compound; space group; theory; result
Nb2Rh6B; Fm-3m, #225; r²SCAN; "E_above_hull 8 meV/atom; atomisation energy per atom 6.31 eV per atom; electronic DOS g(EF) 0.55 per eV per atom; γ_bare 11.61 mJ/(mol K²); ρ 10.91 g/cm3"
Ba8In2P; C2/m, #12; r²SCAN; "E_above_hull 53 meV/atom; atomisation energy per atom 2.71 eV per atom; electronic DOS g(EF) 0.31 per eV per atom; γ_bare 8.0 mJ/(mol K²); ρ 3.82 g/cm3"
PdNiGe; P4/nmm, #129; PBEsol+DMFT; γel 1.209 mJ/(mol K²)
TiCo2Al; P4/mmm, #123; PBEsol+DMFT; γel 13.208 mJ/(mol K²)
YCrW2O8; P2/c, #13; r²SCAN+U; "constant-volume heat capacity at 50 K 29 J/(mol K); constant-volume heat capacity at 100 K 85 J/(mol K); constant-volume heat capacity at 200 K 175 J/(mol K); constant-volume heat capacity at 298 K 224 J/(mol K); constant-volume heat capacity at 600 K 276 J/(mol K); constant-volume heat capacity at 1000 K 290 J/(mol K)"
TiRhAl2; P4/mmm, #123; r²SCAN; "lowest zone-center optical phonon frequency (negative if imaginary) 171.8 1/cm; mean linear expansion coefficient α at 300 K 8.902 ×10⁻⁶ K⁻¹; mean Gruneisen parameter ⟨γ⟩ (300 K) 1.580; constant-pressure heat capacity (Cp) at 300 K 91.64 J/(mol K); entropy at 298.15 K 99.28 J/(mol K)"
CaZn2; P6/mmm, #191; r²SCAN; "E_above_hull 28 meV/atom; atomisation energy per atom 1.96 eV per atom; electronic DOS g(EF) 0.62 per eV per atom; γ_bare 4.41 mJ/(mol K²); ρ 4.40 g/cm3"
BaNi2As4; Fddd; r²SCAN; "E_above_hull 36 meV/atom; atomisation energy per atom 3.82 eV per atom; electronic DOS g(EF) 0.44 per eV per atom; γ_bare 7.35 mJ/(mol K²); ρ 6.30 g/cm3"
V2Cr4C3P3; C2/c, #15; r²SCAN; "E_above_hull 105 meV/atom; atomisation energy per atom 5.08 eV per atom; electronic DOS g(EF) 0.50 per eV per atom; γ_bare 14.0 mJ/(mol K²); ρ 5.56 g/cm3"
MgSnSe2; R-3m, #166; PET-OMAD-S (machine-learned potential); entropy at 298.15 K 162.32 J/(mol K)
Mg2Ga2S5; P-3m1, #164; r²SCAN+rVV10; "vibrational contribution to the entropy at 50 K 17.1 J/(mol K); vibrational contribution to the entropy at 100 K 63.9 J/(mol K); vibrational contribution to the entropy at 200 K 162.0 J/(mol K); vibrational contribution to the entropy at 298 K 236.7 J/(mol K); vibrational contribution to the entropy at 600 K 383.4 J/(mol K); vibrational contribution to the entropy at 1000 K 495.9 J/(mol K)"
Ti3Co4As4; Pm, #6; r²SCAN; "E_above_hull 134 meV/atom; atomisation energy per atom 4.65 eV per atom; electronic DOS g(EF) 0.36 per eV per atom; γ_bare 9.5 mJ/(mol K²); ρ 7.16 g/cm3"